Computed values

At the DFT (PBEsol) level, Au2Cu in I4/mmm, tetragonal shows a cell volume V of 90.94 Å³, a number of atoms in the cell of 6 and a volume per atom of 15.16 Å³.
According to PET-MAD-S 1.6 (machine-learned potential), Li3S4Ta in P-43m, cubic has a unit-cell volume of 223.5 Å³ and a number of atoms in the cell of 8.
According to hybrid DFT (HSE06), Hg6SSeTe4 in Cm, monoclinic has a cell volume V (24 atoms) of 785.6 Å³ and a volume per atom of 32.73 Å³.
At the r²SCAN+rVV10 level, Ga2PdS4 in C2/m, monoclinic shows a unit cell volume (14 atoms) of 271.3 Å³ and a volume per atom of 19.38 Å³.
According to DFT (r2SCAN), LiRhZnSn in F-43m has a unit-cell volume of 242.2 Å³ and a number of formula units Z of 4.
According to PET-OMat-S (machine-learned potential), La4Se3S3 in Pmc21 has a volume of the conventional unit cell (20 atoms) of 537.0 Å³.
At the DFT-LDA level, Ge3O8Si in Immm, orthorhombic shows a unit cell volume of 214.6 Å³ and a number of formula units Z of 2.
According to DFT (PBE), BiLiSe2 in P4mm, tetragonal has a unit cell volume of 102.7 Å³ and a number of formula units Z of 1.